compound & space group & case & method & result \\
\hline
CuTlPO4 & C2/c & neutral O vacancy defect, 8f (0.09, 0.14, 0.66), under oxygen-rich growth conditions & DFT (r2SCAN) & unrelaxed defect formation energy 4.70 eV; net moment change 0.0 Bohr magnetons \\
3R-MoS2 & R3m & neutral Mo vacancy, Mo-rich & r2SCAN+rVV10 & unrelaxed defect formation energy 7.68 eV; net moment change 0.0 Bohr magnetons \\
ScSb3S6 & P2_1/m & neutral Sc vacancy defect, scandium-rich environment & r2SCAN+rVV10 & unrelaxed defect formation energy 7.93 eV \\
Zn5Se4S & R3m & neutral Se vacancy defect, 3a site (0, 0, 0.15), Se-rich conditions & DFT (r2SCAN) & unrelaxed defect formation energy 4.54 eV; net moment change 0.0 Bohr magnetons \\
L12 Pd3Sc & - & neutral Sc vacancy defect, scandium-rich environment & DFT (r2SCAN) & unrelaxed defect formation energy 4.96 eV; net moment change 0.0 Bohr magnetons \\
ditantalum silicide (Ta2Si) & I4/mcm & neutral Ta vacancy defect, tantalum-rich environment & DFT (r2SCAN) & unrelaxed defect formation energy 3.66 eV; net moment change 0.0 Bohr magnetons \\
V4Ag2SrO12 & P4/nbm & neutral Sr vacancy defect, strontium-rich environment & DFT (r2SCAN) & unrelaxed defect formation energy 10.98 eV \\
SrTi(PO4)2 & C2/c & neutral Sr vacancy, Sr-rich & DFT (r2SCAN) & unrelaxed defect formation energy 12.63 eV; net moment change 2 Bohr magnetons \\
half-Heusler BiNiMg & - & neutral Mg vacancy defect, magnesium-rich environment & DFT (r2SCAN) & unrelaxed defect formation energy 1.77 eV; net moment change 0.0 Bohr magnetons \\
Pt8Ni & I4/mmm & neutral Ni vacancy defect, nickel-rich environment & DFT (r2SCAN) & unrelaxed defect formation energy 1.10 eV \\
orthorhombic iron(II) disulfide & - & neutral Fe vacancy defect, iron-rich environment & DFT (r2SCAN) & unrelaxed defect formation energy 3.23 eV; net moment change 2 Bohr magnetons \\
TeO2 & C2/c & neutral O vacancy, O-rich & r2SCAN+rVV10 & unrelaxed defect formation energy 3.52 eV; net moment change 0.0 Bohr magnetons \\
NiAs-type CoS & P63/mmc & neutral S vacancy, S-rich & DFT (r2SCAN) & unrelaxed defect formation energy 2.00 eV; net moment change 0.0 Bohr magnetons \\
HfBaSi3O9 & P-6c2 & neutral Ba vacancy defect, barium-rich environment & DFT (r2SCAN) & unrelaxed defect formation energy 12.31 eV \\
AlTi2C MAX phase & P6_3/mmc & neutral Ti vacancy defect, titanium-rich environment & DFT (r2SCAN) & unrelaxed defect formation energy 5.80 eV \\
Ga2Nb3ZrC2 & P3m1 & neutral Zr vacancy defect, zirconium-rich environment & DFT (r2SCAN) & unrelaxed defect formation energy 4.59 eV; net moment change 0.0 Bohr magnetons \\
VTa5C6 & C2/m & neutral Ta vacancy defect, 2a site (0, 0, 0), Ta-rich conditions & DFT (r2SCAN) & unrelaxed defect formation energy 4.79 eV; net moment change 1.3 Bohr magnetons \\
silicon oxide phosphate (Si5O(PO4)6) & R-3 & neutral O vacancy defect, 18f (0.06, 0.21, 0.96), under oxygen-rich growth conditions & DFT (r2SCAN) & unrelaxed defect formation energy 5.58 eV; net moment change 0.0 Bohr magnetons \\